Compound, Space group, Functional, Volume of the unit cell (9 atoms) [Å³], Volume per atom [Å³]
Al1 Ba1 Ir1 O6, P312, N12, 126.6, 14.06